{"compound": "tetragonal Cu2ZnHfS4", "space_group": "I-42m, No. 121", "method": "r2SCAN", "effective LO phonon energy ħω_LO [meV]": 35}
{"compound": "orthorhombic ordered K0.75Li0.25Si", "space_group": "Pnma, No. 62", "method": "r2SCAN", "effective LO phonon energy ħω_LO [meV]": 18}
{"compound": "wurtzite BeTe", "space_group": "P63mc", "method": "r2SCAN", "effective LO phonon energy ħω_LO [meV]": 61}
{"compound": "AgPb4O4Cl", "space_group": "P4/n", "method": "r2SCAN+rVV10 and r2SCAN", "effective LO phonon energy ħω_LO [meV]": 41}
{"compound": "YPSe3S", "space_group": "P-1", "method": "r2SCAN+rVV10 and r2SCAN", "effective LO phonon energy ħω_LO [meV]": 26}